DFT results

tetragonal Ca2FeNbO6 [P4/mmm]
functional: DFT (PBE)
cell volume V: 121.2 Å³
number of atoms in the cell: 10

InI3 [P21/c]
functional: PET-MAD-S 1.6+D3(BJ) (machine-learned potential)
cell volume V: 685.9 Å³
number of formula units Z: 4

orthorhombic Rh5Sb3 [Cmmm]
functional: N12
cell volume V: 256.1 Å³
number of atoms in the cell: 16

tetragonal Ba2S3 [I41md]
functional: WC
cell volume V (20 atoms): 556.5 Å³

monoclinic W10Ge10Si9 [C2/m]
functional: r2SCAN meta-GGA
cell volume V: 873.5 Å³
number of formula units Z: 2
volume per atom: 15.06 Å³

Nb2In [Cmcm]
functional: HSE06 hybrid DFT
cell volume V: 226.8 Å³
number of atoms in the cell: 12

tetragonal Zn15Ge16BiP32 [I-4]
functional: r2SCAN meta-GGA
cell volume V (128 atoms): 2597 Å³
volume per atom: 20.29 Å³

hexagonal La4NiSb2As2 [P63/mmc]
functional: r2SCAN meta-GGA
cell volume V: 520.4 Å³
number of formula units Z: 2

orthorhombic Mo4NiPt3 [Pmmn]
functional: r2SCAN meta-GGA
cell volume V: 233.9 Å³
number of formula units Z: 2

CuCoInO4 [P-1]
functional: r²SCAN+U
cell volume V (28 atoms): 312.5 Å³

trigonal Hg3SiSe2F6 [P-3m1]
functional: r²SCAN+D4
cell volume V (Z = 1): 216.0 Å³

trigonal ordered In0.75Al0.25N [P3m1]
functional: PBE+D3
cell volume V (8 atoms): 115.0 Å³

tetragonal GdTc4Al8 [I4/mmm]
functional: PBE+U
cell volume V (26 atoms): 425.1 Å³

Mo2PtRh [I4/mmm]
functional: DFT-LDA
cell volume V (Z = 2): 115.0 Å³

cubic Ta2MoRe [Fm-3m]
functional: r2SCAN meta-GGA
cell volume V (16 atoms): 262.2 Å³

Mg2ZnCdS3Se [P4/mmm]
functional: HSE06 hybrid DFT
cell volume V: 150.3 Å³
number of formula units Z: 1